When pyrochlore Y2Ti2O7 is calculated with DFT (r2SCAN), the unit cell volume is 1029 Å³, the number of formula units Z is 8 and the volume per atom is 11.69 Å³.

We ran PBEsol+D3(BJ) on Mg3CuAl3Ge2 (No. 189) and found that its volume of the conventional unit cell is 148.6 Å³, its number of atoms in the cell is 9 and its volume per atom is 16.51 Å³.

When TaMoSi3C5 (No. 156) is calculated with PET-MAD-S 1.6 (machine-learned potential), the unit cell volume is 115.9 Å³ and the number of atoms in the cell is 10.

We ran hybrid DFT (HSE06) on SrGe2O5 (No. 64) and found that its unit cell volume (Z = 8) is 734.1 Å³ and its volume per atom is 11.47 Å³.

When RuNbO4 (No. 113) is calculated with MACE-MPA-0 (machine-learned potential), the conventional cell volume (Z = 2) is 138.5 Å³.

We ran LAK on monoclinic RuP4 and found that its unit cell volume is 160.0 Å³ and its number of atoms in the cell is 10.

We ran EAM (force field) on L12 Fe3Ni (Pm-3m) and found that its cell volume V is 42.22 Å³ and its number of atoms in the cell is 4.

We ran DFT (r2SCAN) on PrCd2 (P6/mmm) and found that its conventional cell volume (3 atoms) is 77.82 Å³ and its volume per atom is 25.94 Å³.

When InCo3BiS2 (No. 166) is calculated with MACE-MPA-0 (machine-learned potential), the unit cell volume (hexagonal axes, Z = 3) is 348.8 Å³.

We ran DFT-PBEsol on Zn2TeS (No. 115) and found that its unit cell volume is 93.43 Å³ and its number of formula units Z is 1.

We ran MACE-MPA-0 (machine-learned potential) on AgGaZr2O6 (No. 123) and found that its cell volume V is 143.4 Å³, its number of atoms in the cell is 10 and its volume per atom is 14.34 Å³.

We ran DFT-PBE on BaCu2S3 (No. 63) and found that its volume of the unit cell is 511.7 Å³ and its number of formula units Z is 4.

When Cu2TlS2 (No. 139) is calculated with DFT (LDA), the volume of the conventional unit cell (10 atoms) is 175.7 Å³ and the volume per atom is 17.57 Å³.

We ran DFT-PBEsol on RbAsTe2 (No. 160) and found that its unit cell volume (hexagonal axes) is 393.8 Å³ and its number of atoms in the cell is 12.

When AlBNP (No. 187) is calculated with DFT (LDA), the conventional cell volume (4 atoms) is 55.85 Å³.

When rock salt SnTe is calculated with DFT-PBE, the unit cell volume (Z = 4) is 260.8 Å³.

When Ag2CdSnS2Se2 (No. 42) is calculated with DFT-PBEsol, the unit cell volume (Z = 4) is 812.7 Å³ and the volume per atom is 25.40 Å³.

When Pt6Ag2Zn (No. 69) is calculated with DFT-PBEsol, the unit cell volume is 544.3 Å³ and the number of atoms in the cell is 36.

When TiNi4Ga (No. 216) is calculated with DFT (r2SCAN), the conventional cell volume (24 atoms) is 286.4 Å³.

We ran hybrid DFT (HSE06) on Ba2Fe2OSe2F2 (No. 139) and found that its conventional cell volume (Z = 2) is 348.4 Å³.

When ordered ZnS0.5Se0.5 (No. 156) is calculated with Stillinger-Weber (force field), the volume of the conventional unit cell (16 atoms) is 342.0 Å³.

We ran SOGGA on AgSbTe2 (No. 38) and found that its conventional cell volume (8 atoms) is 208.4 Å³.

We ran hybrid DFT (HSE06) on HfTaNbC3 (No. 164) and found that its conventional cell volume (Z = 2) is 137.5 Å³ and its volume per atom is 11.45 Å³.

We ran hybrid DFT (HSE06) on Pb3Hf2O7 (No. 42) and found that its unit-cell volume (Z = 4) is 744.5 Å³.

We ran DFT-PBEsol on La2Cd3Sn (No. 156) and found that its cell volume is 160.9 Å³ and its number of atoms in the cell is 6.

When Mg2Ga2S2Se3 (No. 164) is calculated with SevenNet-l3i5+D3(BJ) (machine-learned potential), the unit-cell volume is 196.5 Å³ and the number of atoms in the cell is 9.

When TiMoCS (No. 187) is calculated with MACE-MPA-0 (machine-learned potential), the unit cell volume (8 atoms) is 100.1 Å³.

When Sc4CN3 (No. 221) is calculated with PET-MAD-S 1.6 (machine-learned potential), the volume of the unit cell is 92.63 Å³ and the number of atoms in the cell is 8.

When ordered Mg0.4Hg0.2Zn0.4Se (No. 160) is calculated with DFT-PBEsol, the volume of the unit cell (hexagonal axes) is 753.4 Å³, the number of atoms in the cell is 30 and the volume per atom is 25.11 Å³.

When high-pressure delta-V2O5 is calculated with PBE0, the unit cell volume is 286.0 Å³, the number of atoms in the cell is 28 and the volume per atom is 10.21 Å³.

When ordered Ga0.5Al0.5As (No. 166) is calculated with hybrid DFT (HSE06), the cell volume (hexagonal axes, 12 atoms) is 223.1 Å³ and the volume per atom is 18.59 Å³.

We ran AM05 on AgCuIn2S4 (No. 82) and found that its unit cell volume (Z = 2) is 365.2 Å³ and its volume per atom is 22.83 Å³.